P-type carriers in Ag₂SiSe₃ (#36) was studied in HSE06+SOC, where its Seebeck coefficient at 300 K and a carrier concentration of 1e+18 cm⁻³ equals 496 uV/K, its Seebeck coefficient at 300 K and a carrier concentration of 1e+19 cm⁻³ equals 300 uV/K, its Seebeck coefficient at 300 K and a carrier concentration of 1e+20 cm⁻³ equals 125 uV/K and its Seebeck coefficient at 300 K and a carrier concentration of 1e+21 cm⁻³ equals 40 uV/K. The (N_O + V_In) complex in IGZO (#10) (ordered mixed crystal) was studied in DFT (r2SCAN) (remark: N_O–v_In(+4) may not be converged; N_O(+4) may not be converged; the host may rearrange around v_In(0)), where its pair binding energy for N_O[+4] + V_In[0] → (N_O-V_In)[+4] (> 0 is attractive) equals 5.41 eV. Within BLYP, Ni_Pd (next to 6 Sn and 3 Y) in YPdSn (#157) (on 1 of 9 sublattice sites) is found to have a density of states N(E) averaged over approximately EF ± 0.4 eV of 0.412 states/eV per atom. The O 1s core level of Sr₃CaO₄ (#65) was studied in hybrid DFT (HSE06), where its binding energy EB (E_VBM = 0) equals 525.81 eV.